Calculated properties

r2SCAN+rVV10 gives HfNbTe4 (No. 164) a zz component of the Hf electric-field-gradient tensor in its principal axis system of -12.0 ×10²¹ V/m², an electric field gradient asymmetry η at the hafnium nucleus of 0.00, an unsigned quadrupole coupling constant (QCC) of Hf of 979 MHz, a highest pure quadrupole resonance frequency of hafnium of 210 MHz, a zz component of the Nb electric-field-gradient tensor in its principal axis system of -8.00 ×10²¹ V/m² and an electric field gradient asymmetry η at the niobium nucleus of 0.00.
r2SCAN meta-GGA predicts that KLiMoO4·H2O (No. 61) has a zz component of the K electric-field-gradient tensor in its principal axis system of -0.64 ×10²¹ V/m², an electric field gradient asymmetry η at the potassium nucleus of 0.88, an unsigned quadrupole coupling constant (QCC) of K of 0.936 MHz, a highest pure quadrupole resonance frequency of potassium of 0.525 MHz, a zz component of the Li electric-field-gradient tensor in its principal axis system of -0.052 ×10²¹ V/m² and an electric field gradient asymmetry η at the lithium nucleus of 0.36.